* wurtz-kesterite Li2ZnSnSe4: r2SCAN elastic tensor component C46 -0.5 GPa